intermetallic YSc [Pmma] was studied in DFT-r2SCAN, where its calculated band gap equals 0.00 eV.